Computed values

When tetragonal LuFe4P2 in P42/mnm, tetragonal is calculated with GGA-PBEsol (remark: the magnetic order is undecided), the magnetic moment is 2.23 μB per formula unit.
We ran LDA on rhombohedral La2InFeO6 in R-3, rhombohedral (remark: not the ground state) and found that its magnetic moment is 5.0 μB per formula unit.